Computed values

- AgRhSr2 in No. 123: r²SCAN nearest neighbours (Sr–Rh) 3.13 Å, nearest neighbours (Sr–Ag) 3.37 Å
- GaIn3Ti4 in No. 123: r²SCAN nearest neighbours (Ti–Ga) 2.77 Å, nearest neighbours (In–In) 2.94 Å, nearest neighbours (Ti–Ti) 2.94 Å
- Pd3MgCa2 in No. 166: r²SCAN nearest neighbours (Mg–Pd) 2.66 Å, nearest neighbours (Ca–Pd) 3.06 Å
- YRuIrB2 in I-4m2: r²SCAN nearest neighbours (Ir–B) 2.12 Å, nearest neighbours (Ru–B) 2.12 Å, nearest neighbours (Y–Ru) 3.06 Å
- YIrGa4 in Cmcm: r²SCAN nearest neighbours (Ir–Ga) 2.43 Å, nearest neighbours (Ga–Ga) 2.65 Å, nearest neighbours (Y–Ga) 2.89 Å
- In3Ag5 in No. 65: r²SCAN nearest neighbours (Ag–In) 2.91 Å, nearest neighbours (Ag–Ag) 2.98 Å
- AlTlNa2F6 in No. 146: r²SCAN nearest neighbours (Al–F) 1.80 Å, nearest neighbours (Na–F) 2.22 Å, nearest neighbours (Tl–F) 2.55 Å
- C15H6BrNO3 in No. 2: r2SCAN+rVV10 nearest neighbours (H–O) 1.00 Å, nearest neighbours (C–H) 1.08 Å, nearest neighbours (C–N) 1.16 Å, nearest neighbours (C–O) 1.22 Å, nearest neighbours (C–C) 1.37 Å, nearest neighbours (C–Br) 1.88 Å